Within r2SCAN+rVV10, Sb₂S₃ (antimony(III) sulfide) in P2₁/c, No. 14 is found to have a constant-volume heat capacity (Cv, 50 K) of 42.0 J/(mol K), a constant-volume heat capacity (Cv, 100 K) of 76.0 J/(mol K), a constant-volume heat capacity (Cv, 200 K) of 106.0 J/(mol K), a constant-volume heat capacity (Cv, 298 K) of 115.5 J/(mol K), a constant-volume heat capacity (Cv, 600 K) of 122.0 J/(mol K) and a constant-volume heat capacity (Cv, 1000 K) of 124.0 J/(mol K). When Sb2S3 (black, Pnma) is measured, the heat capacity is 120 J/(mol K) (298 K).
Within PBEsol, AgBS₂ in I-42d, No. 122 is found to have an average high-frequency dielectric constant of 8.007, a directionally averaged linear coefficient of thermal expansion (CTE) at 300 K of 6.135 ppm/°C, a mean Gruneisen parameter ⟨γ⟩ (300 K) of 0.895, a CP(T = 300 K) of 80.84 J/(mol K), a standard entropy at 298.15 K of 101.76 J/(mol K) and a long-wavelength refractive index n∞ averaged over polarisation directions of 2.830.
Cu₂Mg₂La in C2/m, No. 12 was studied in r2SCAN, where its convex hull distance ΔE_hull equals 13 meV/atom, its cohesive energy per atom equals 3.18 eV/atom, its electronic DOS g(EF) equals 0.49 per eV per atom, its Sommerfeld parameter γ from the bare DOS at EF equals 5.70 mJ/(mol K²) and its crystallographic density Dx equals 4.80 g/cm3.
Within r2SCAN, Pt₂Sc₂Ge₃ in Cmcm, No. 63 is found to have a convex hull distance ΔE_hull of 159 meV/atom, a cohesive energy per atom of 5.26 eV/atom, an electronic DOS g(EF) of 0.33 per eV per atom, a Sommerfeld parameter γ from the bare DOS at EF of 5.39 mJ/(mol K²), a crystallographic density Dx of 9.39 g/cm3 and a heat of formation with spin-orbit effects included of -0.812 eV/atom.
Within PBEsol+DMFT, AlNiPdZr in F-43m, No. 216 is found to have a Sommerfeld parameter γ of 8.204 mJ/(mol K²).
Within r2SCAN, Zn₃Au₄Cu₄ in Immm, No. 71 is found to have a convex hull distance ΔE_hull of 16 meV/atom, a cohesive energy per atom of 3.19 eV/atom, an electronic DOS g(EF) of 0.27 per eV per atom, a Sommerfeld parameter γ from the bare DOS at EF of 6.9 mJ/(mol K²), a crystallographic density Dx of 13.11 g/cm3 and a heat of formation with spin-orbit effects included of -0.138 eV/atom.
Within r2SCAN+rVV10, amorphous SiC₈.₀₉₁ (mass density 3.115 g cm⁻³) (remark: a learned potential made the glass) is found to have a vibrational contribution to the entropy at 300 K of 0.628 k_B per atom and a ZPVE of 154 meV/atom.
Within r2SCAN, InFe₂MnC in C2/m, No. 12 is found to have a convex hull distance ΔE_hull of 68 meV/atom, a cohesive energy per atom of 4.48 eV/atom, an electronic DOS g(EF) of 0.38 per eV per atom, a Sommerfeld parameter γ from the bare DOS at EF of 4.50 mJ/(mol K²) and a crystallographic density Dx of 7.70 g/cm3.
Within PBEsol+DMFT, Ni₂Pt₅Co₂Pd in P2/m, No. 10 (uniaxial [100] strain of +2%) is found to have a Sommerfeld parameter γ of 129.5 mJ/(mol K²).
InPtRh₂ in I4/mmm, No. 139 was studied in r2SCAN, where its convex hull distance ΔE_hull equals 71 meV/atom, its cohesive energy per atom equals 5.00 eV/atom, its electronic DOS g(EF) equals 0.96 per eV per atom, its Sommerfeld parameter γ from the bare DOS at EF equals 9.08 mJ/(mol K²), its crystallographic density Dx equals 13.81 g/cm3 and its heat of formation with spin-orbit effects included equals -0.258 eV/atom.
The (010) surface of VWMo2Si8 in Cmm2 (7.8 Å film) was studied in PBEsol+DMFT, where its Sommerfeld parameter γ equals 15.86 mJ/(mol K²).
Cr₃NiMg₂S₈ in R-3m, No. 166 was studied in r2SCAN, where its convex hull distance ΔE_hull equals 51 meV/atom, its cohesive energy per atom equals 4.10 eV/atom, its electronic DOS g(EF) equals 0.15 per eV per atom, its Sommerfeld parameter γ from the bare DOS at EF equals 5.0 mJ/(mol K²) and its crystallographic density Dx equals 3.34 g/cm3.
Within r2SCAN, kappa-phase Re₄Zr₉B is found to have a convex hull distance ΔE_hull of 12 meV/atom, a cohesive energy per atom of 6.56 eV/atom, an electronic DOS g(EF) of 0.67 per eV per atom, a Sommerfeld parameter γ from the bare DOS at EF of 22.1 mJ/(mol K²), a crystallographic density Dx of 9.67 g/cm3 and a heat of formation with spin-orbit effects included of -0.302 eV/atom.
Within r2SCAN, La2PdCu3Ge4 in P-4m2 is found to have a convex hull distance ΔE_hull of 36 meV/atom, a cohesive energy per atom of 4.55 eV/atom, an electronic DOS g(EF) of 0.37 per eV per atom, a Sommerfeld parameter γ from the bare DOS at EF of 8.7 mJ/(mol K²) and a crystallographic density Dx of 7.78 g/cm3.
Within PBEsol+DMFT, RuIr7 in Fm-3m is found to have a Sommerfeld parameter γ of 16.736 mJ/(mol K²).
Mn₂ZnSiS₅ in Cmm2, No. 35 was studied in PET-OMat, harmonic, on a structure that the potential relaxed and DFT didn't, where its MLIP ratio of the top to the bottom of the first phonon gap (1 if gapless) equals 1.15, its zero-point vibrational energy (ZPVE) from a machine-learning interatomic potential equals 42.6 meV/atom and its vibrational entropy at 298 K by a learned potential equals 258.3 J/(mol K).
Within r2SCAN, Sc2Ni4AlSi3 in P-4m2 is found to have a convex hull distance ΔE_hull of 34 meV/atom, a cohesive energy per atom of 5.20 eV/atom, an electronic DOS g(EF) of 0.56 per eV per atom, a Sommerfeld parameter γ from the bare DOS at EF of 13.2 mJ/(mol K²) and a crystallographic density Dx of 5.21 g/cm3.
Within r2SCAN, AgMg2GaS4 in I-42m is found to have a constant-volume heat capacity (Cv, 50 K) of 48.8 J/(mol K), a constant-volume heat capacity (Cv, 100 K) of 99.2 J/(mol K), a constant-volume heat capacity (Cv, 200 K) of 156.8 J/(mol K), a constant-volume heat capacity (Cv, 298 K) of 177.6 J/(mol K), a constant-volume heat capacity (Cv, 600 K) of 193.6 J/(mol K) and a constant-volume heat capacity (Cv, 1000 K) of 197.6 J/(mol K).
Ir₂NiO₆ in P321, No. 150 was studied in r2SCAN+U, where its convex hull distance ΔE_hull equals 77 meV/atom, its electronic DOS g(EF) equals 0.45 per eV per atom, its Sommerfeld parameter γ from the bare DOS at EF equals 9.54 mJ/(mol K²), its crystallographic density Dx equals 9.86 g/cm3 and its heat of formation with spin-orbit effects included equals -1.000 eV/atom.
Within r2SCAN, Sn₂AlGaCa₃ in Imm2, No. 44 is found to have a convex hull distance ΔE_hull of 5 meV/atom, a cohesive energy per atom of 3.37 eV/atom, an electronic DOS g(EF) of 0.26 per eV per atom, a Sommerfeld parameter γ from the bare DOS at EF of 4.27 mJ/(mol K²), a crystallographic density Dx of 3.89 g/cm3 and a heat of formation with spin-orbit effects included of -0.631 eV/atom.
Within r2SCAN, harmonic, In₃Y₇N₂ in I4/mmm, No. 139 is found to have an upper-to-lower edge frequency ratio of the lowest phonon band gap (r2SCAN, 1 if no gap) of 1.14, a r2SCAN zero-point vibrational energy of 32.1 meV/atom, a r2SCAN vibrational entropy at 298 K of 415 J/(mol K) and a harmonic ρc_v(298 K) from r2SCAN of 1.59 MJ/(m³·K).
amorphous Si–Y–Al–O–N (28.9 at.% Si, 8.4 at.% Y, 2.8 at.% Al, 29.9 at.% O and 29.9 at.% N) was studied in r2SCAN+rVV10 (remark: a learned potential made the glass), where its vibrational contribution to the entropy at 300 K equals 1.62 k_B per atom and its ZPVE equals 98.4 meV/atom.
Within PBEsol+DMFT, Al₄FeMn₃Y₂C₂ in Fmmm, No. 69 is found to have a Sommerfeld parameter γ of 58.50 mJ/(mol K²).
Within r2SCAN, MnGeO in Imm2, No. 44 is found to have a convex hull distance ΔE_hull of 281 meV/atom, a cohesive energy per atom of 4.31 eV/atom, an electronic DOS g(EF) of 0.23 per eV per atom, a Sommerfeld parameter γ from the bare DOS at EF of 1.59 mJ/(mol K²) and a crystallographic density Dx of 5.58 g/cm3.
RuLuCa₂O₆ in P2₁/c, No. 14 was studied in r2SCAN, where its constant-volume heat capacity (Cv, 50 K) equals 28 J/(mol K), its constant-volume heat capacity (Cv, 100 K) equals 85 J/(mol K), its constant-volume heat capacity (Cv, 200 K) equals 161 J/(mol K), its constant-volume heat capacity (Cv, 298 K) equals 198 J/(mol K), its constant-volume heat capacity (Cv, 600 K) equals 234 J/(mol K) and its constant-volume heat capacity (Cv, 1000 K) equals 244 J/(mol K).
Within r2SCAN+U, Ti₄Sc₂O₉ in Cc, No. 9 is found to have a phonon entropy at 50 K of 6 J/(mol K), a phonon entropy at 100 K of 39 J/(mol K), a phonon entropy at 200 K of 146 J/(mol K), a phonon entropy at 298 K of 246 J/(mol K), a phonon entropy at 600 K of 471 J/(mol K) and a phonon entropy at 1000 K of 654 J/(mol K).
HfZrO₄ (hafnium zirconate) in P-4m2, No. 115 was studied in r2SCAN, where its phonon entropy at 50 K equals 9.0 J/(mol K), its phonon entropy at 100 K equals 31.2 J/(mol K), its phonon entropy at 200 K equals 78.0 J/(mol K), its phonon entropy at 298 K equals 118.2 J/(mol K), its phonon entropy at 600 K equals 207.6 J/(mol K) and its phonon entropy at 1000 K equals 280.2 J/(mol K).
Within r2SCAN+rVV10, amorphous As8Te60S32 (remark: a learned potential made the glass) is found to have a vibrational contribution to the entropy at 300 K of 5.39 k_B per atom and a ZPVE of 24.5 meV/atom.
Within PBEsol+DMFT, Nb10SnPb in C2/m (-0.75% uniaxial strain along [100]) is found to have a Sommerfeld parameter γ of 28.84 mJ/(mol K²).
Within PBEsol+DMFT, Co₄YMg in F-43m, No. 216 is found to have a Sommerfeld parameter γ of 76.26 mJ/(mol K²).
Within r2SCAN, Sr3Ga2Ge4 in C2/m is found to have a convex hull distance ΔE_hull of 37 meV/atom, a cohesive energy per atom of 3.53 eV/atom, an electronic DOS g(EF) of 0.07 per eV per atom, a Sommerfeld parameter γ from the bare DOS at EF of 1.53 mJ/(mol K²) and a crystallographic density Dx of 5.20 g/cm3.
Within PBEsol+DMFT, Co₂VTiSb₂ in P-4m2, No. 115 is found to have a Sommerfeld parameter γ of 45.672 mJ/(mol K²).